Simulation summary

Experimentally, GaSb (zincblende, F-43m) has a thermal conductivity of 0.32 W/(cm K) (single crystal, 300 K).
Q: What does Boltzmann equation in r²SCAN give for wurtzite gallium antimonide (temperature: 300)?
A: The isotropic average of the lattice thermal conductivity tensor at 300 K (Boltzmann transport, r2SCAN meta-GGA) is 29.53 W/m·K, the smallest principal value of the lattice thermal conductivity tensor at 300 K from the Boltzmann transport equation with r²SCAN is 26.99 W/m·K, the max/min LTC anisotropy at 300 K (DFT-r2SCAN + BTE) is 1.14, the mean relative phonon linewidth at 300 K (BTE, r2SCAN) is 0.51 % and the relative coherence contribution to the lattice thermal conductivity at 300 K (BTE, r2SCAN) is 0.10 %.

Q: What does Boltzmann equation in r²SCAN+rVV10 give for AlMnSi (space group I4mm, no. 107) (temperature: 300, grain: 20)?
A: The isotropic average of the lattice thermal conductivity tensor at 300 K (Boltzmann transport, r2SCAN meta-GGA) is 37.14 W/m·K, the smallest principal value of the lattice thermal conductivity tensor at 300 K from the Boltzmann transport equation with r²SCAN is 33.25 W/m·K, the max/min LTC anisotropy at 300 K (DFT-r2SCAN + BTE) is 1.18, the mean relative phonon linewidth at 300 K (BTE, r2SCAN) is 0.48 %, the relative coherence contribution to the lattice thermal conductivity at 300 K (BTE, r2SCAN) is 0.35 % and the average κ_lat (r2SCAN+vdW, 300 K, grain size 20 nm) is 14.6 W/m·K.

Task: estimate the Boltzmann equation in r²SCAN result for MgZn2As2 (space group P42/nmc).
Answer: isotropic average of the lattice thermal conductivity tensor at 300 K (Boltzmann transport, r2SCAN meta-GGA) 1.76 W/m·K, smallest principal value of the lattice thermal conductivity tensor at 300 K from the Boltzmann transport equation with r²SCAN 1.69 W/m·K, max/min LTC anisotropy at 300 K (DFT-r2SCAN + BTE) 1.06, mean relative phonon linewidth at 300 K (BTE, r2SCAN) 4.34 % and relative coherence contribution to the lattice thermal conductivity at 300 K (BTE, r2SCAN) 19.30 %

Task: estimate the Boltzmann equation in r²SCAN result for Al2BeSiN4 (space group I-42m, no. 121) (temperature: 300, grain: 20).
Answer: isotropic average of the lattice thermal conductivity tensor at 300 K (Boltzmann transport, r2SCAN meta-GGA) 107.50 W/m·K, smallest principal value of the lattice thermal conductivity tensor at 300 K from the Boltzmann transport equation with r²SCAN 102.01 W/m·K, max/min LTC anisotropy at 300 K (DFT-r2SCAN + BTE) 1.16, mean relative phonon linewidth at 300 K (BTE, r2SCAN) 0.25 %, relative coherence contribution to the lattice thermal conductivity at 300 K (BTE, r2SCAN) 0.29 % and average lattice thermal conductivity at 300 K for a grain size of 20 nm (r2SCAN) 20.3 W/m·K

Q: What does Boltzmann equation in r²SCAN give for Ga4Si3O12 (space group I-42d, no. 122) (temperature: 300)?
A: The isotropic average of the lattice thermal conductivity tensor at 300 K (Boltzmann transport, r2SCAN meta-GGA) is 9.80 W/m·K, the r2SCAN phonon thermal conductivity κph in the direction of poorest heat conduction at 300 K is 8.00 W/m·K, the max/min LTC anisotropy at 300 K (DFT-r2SCAN + BTE) is 1.34, the mean relative phonon linewidth at 300 K (BTE, r2SCAN) is 1.21 % and the relative coherence contribution to the lattice thermal conductivity at 300 K (BTE, r2SCAN) is 6.16 %.

Q: What does Boltzmann equation in r²SCAN give for In2Ag2Te3Se (space group C2, no. 5) (temperature: 300)?
A: The isotropic average of the lattice thermal conductivity tensor at 300 K (Boltzmann transport, r2SCAN meta-GGA) is 1.46 W/m·K, the smallest principal value of the lattice thermal conductivity tensor at 300 K from the Boltzmann transport equation with r²SCAN is 1.40 W/m·K, the max/min LTC anisotropy at 300 K (DFT-r2SCAN + BTE) is 1.12, the mean relative phonon linewidth at 300 K (BTE, r2SCAN) is 5.63 % and the relative coherence contribution to the lattice thermal conductivity at 300 K (BTE, r2SCAN) is 5.68 %.

Q: What does Boltzmann equation in r²SCAN give for ScNi2Si2 (space group I4/mmm) (temperature: 300) (remark: without scattering by electrons; metallic, and in good metals electrons carry most of the heat; the lattice part leaves out scattering by electrons, so may be too high)?
A: The isotropic average of the lattice thermal conductivity tensor at 300 K (Boltzmann transport, r2SCAN meta-GGA) is 14.46 W/m·K, the smallest principal value of the lattice thermal conductivity tensor at 300 K from the Boltzmann transport equation with r²SCAN is 14.03 W/m·K and the max/min LTC anisotropy at 300 K (DFT-r2SCAN + BTE) is 1.09.

Q: What does Boltzmann equation in r²SCAN give for GaBeBO4 (space group R3, no. 146) (temperature: 300)?
A: The isotropic average of the lattice thermal conductivity tensor at 300 K (Boltzmann transport, r2SCAN meta-GGA) is 21.29 W/m·K, the smallest principal value of the lattice thermal conductivity tensor at 300 K from the Boltzmann transport equation with r²SCAN is 18.37 W/m·K, the max/min LTC anisotropy at 300 K (DFT-r2SCAN + BTE) is 1.48, the mean relative phonon linewidth at 300 K (BTE, r2SCAN) is 0.59 % and the relative coherence contribution to the lattice thermal conductivity at 300 K (BTE, r2SCAN) is 1.90 %.